Simulation summary

crystal & space group & system & method & remark & result \\
\hline
BeCdSn2As4 & I-4 & As vacancy, in the growth that favours it most & r2SCAN+rVV10 with HSE06 band edges & further charges may be stable & formation energy with Fermi level at valence band top (charge 0) 1.38 eV; formation energy with Fermi level at valence band top (charge -1) 1.68 eV \\
LiBa4Sb3O12 & Im-3m & - & r²SCAN & - & formation energy -2.4 eV per atom \\
AuNb$_2$Pt & P4/mmm, tetragonal & - & r²SCAN & - & resistivity at 300 K 15 μΩ cm \\
Mo$_2$ScW & Imm2, orthorhombic & - & r²SCAN & - & colour CIELAB (L*) 82; colour CIELAB (a*) 1; colour CIELAB (b*) 3; colour CIELAB (C*) 3 \\
silicon carbide (111)A (F$\bar{4}$3m)/aluminum nitride (0001)B (P6$_3$mc) stack, fit 2 & - & - & r2SCAN+rVV10 & - & work of separation 7.08 J/m²; shortest distance across 1.82 Å; interface dipole 1.59 eV \\
B$_2$Mn$_2$Rh & Cmmm, orthorhombic & applied [010]–[001] shear of +3% & r²SCAN & without LO-TO splitting & highest zone-center phonon frequency 788 cm⁻¹ \\
CaP$_2$Pd$_4$ & P4$_2$/mnm, tetragonal & lanthanum incorporated on the calcium sublattice, 25% La substitution & optB86b-vdW & - & density of states within about 0.4 eV of the Fermi level 0.541 states/eV per atom \\
La2Ru2Si2B & C2/m & - & r²SCAN & - & wavelength (dip in reflectance) 690 nm; reflectance (dip in reflectance) 41 % \\
CuTiZr$_2$ & P4/mmm, tetragonal & (100)-plane biaxial strain: +3% & TASK & - & density of states within about 0.2 eV of the Fermi level 0.693 states/eV per atom; mean Fermi velocity 2.942 10⁵ m/s \\
ordered Hf$_{0.875}$Ti$_{0.125}$O$_2$ & P1, triclinic & aluminum incorporated on the titanium sublattice & r2SCAN with HSE06 band edges & - & unpaired electrons (charge +2) 1; unpaired electrons (charge +1) 0.00; unpaired electrons (charge 0) 1; unpaired electrons (charge -1) 0.00 \\
GeMnSe$_3$ & R$\bar{3}$, rhombohedral & 600 K & r2SCAN+rVV10 & - & median speed (heat carriers along the best direction) 1.8 km/s; median lifetime (heat carriers along the best direction) 6.9 ps \\
FeO$_8$Sn$_2$Ta & Immm, orthorhombic & - & r²SCAN & not the ground state & net magnetic moment 0.4 μB per atom \\
trinickel phosphide (110) (I$\bar{4}$)/Pt$_2$Te$_3$ (0001) (R$\bar{3}$m) stack & - & - & r2SCAN+rVV10 & - & work of separation 1.14 J/m²; shortest distance across 2.44 Å; contact potential 0.183 eV \\
Cl$_6$Cs$_2$KSm & Fm$\bar{3}$m, cubic & p-type carriers & r2SCAN with spin–orbit coupling & - & Seebeck coefficient at 300 K (doping 1e+18 per cm³) 748 μV/K; Seebeck coefficient at 300 K (doping 1e+19 per cm³) 550 μV/K; Seebeck coefficient at 300 K (doping 1e+20 per cm³) 351 μV/K; Seebeck coefficient at 300 K (doping 1e+21 per cm³) 154 μV/K \\
Na2ZnGe & Cmcm & - & r2SCAN with spin–orbit coupling & The undoped crystal's own electrons and holes change the coefficient by 10 μV/K or more up to 10²⁰ per cm³ at 300 K, up to 10²⁰ at 600 K and up to 10²⁰ at 900 K, and the second set's often at heavier doping and lower temperature too. Those values, of which some even have their sign reversed, hang on the overlap, and on giving electrons and holes the same relaxation time. r2SCAN can close a real gap. HSE06 gives these bands no gap & undoped Seebeck coefficient (300 K) -35 μV/K; undoped Seebeck coefficient (600 K) -48 μV/K; undoped Seebeck coefficient (900 K) -52 μV/K \\
Co$_5$Ir$_4$ (110) surface & I4/mmm, tetragonal & d$_{slab}$ = 11.0 Å & PBEsol+DMFT & - & largest lasting moment of a d shell in the paramagnet 1.064 μB; largest instantaneous moment of a d shell 1.740 μB; mass enhancement of the quasiparticles 1.971 \\